Computed values

Zn3BeSe4 (P-43m); HSE06 hybrid DFT; theoretical band gap: 3.0 eV
GeTe2 (P-3m1, No. 164), in the unit cell of PtTe2; HSE06 hybrid DFT; theoretical band gap: 0.0 eV [measured: GeTe2 (phase not stated): optical gap 0.84 eV (film, annealed at 60 °C, partly crystallised, Tauc plot)]
CoPdGeSi3 (R3m, No. 160); HSE12+SOC; theoretical band gap: 0.0 eV
K3AtBr2 (P-3m1); HSE06 hybrid DFT; theoretical band gap: 4.0 eV